DFT results

1. tetragonal CdH2Sc2 (I4/mmm, #139): r2SCAN compression modulus 83 GPa
2. Ag2CdGeCl6 (R3): PBEsol compression modulus 49 GPa
3. trigonal MoN3NbZr (P-3m1, #164): PBEsol compression modulus 317 GPa
4. L12 trinickel silicide: r2SCAN compression modulus 241 GPa
5. triclinic CrN3Sr2 (P-1, #2): r2SCAN compression modulus 97 GPa
6. WRe2OsC2 (P3m1): r2SCAN compression modulus 410 GPa
7. monoclinic O4PbPt (P2/m, #10): r2SCAN compression modulus 157 GPa
8. tetragonal Cs2F4O2Te (I4/mmm, #139): r2SCAN compression modulus 17 GPa
9. monoclinic mercuric iodate (P21, #4): r²SCAN+rVV10 compression modulus 47 GPa
10. orthorhombic HfPd (Cmcm, #63): r2SCAN compression modulus 160 GPa
11. monoclinic S3Zr2 (C2/m, #12): PBEsol compression modulus 85 GPa
12. Be4VS5 (P3m1): r²SCAN+rVV10 compression modulus 93 GPa
13. tetragonal GaLa2Zn (P4/mmm, #123): PET-OMat-S (machine-learned potential) compression modulus 46 GPa
14. Y3Pd4In2 (C2/m): r2SCAN compression modulus 88 GPa
15. tetragonal Ba2CuO8Pd5 (P-4m2, #115): MACE-MPA-0 (machine-learned potential) compression modulus 133 GPa
16. trigonal CN2Nb2Ti (P-3m1, #164): HSE06 compression modulus 320 GPa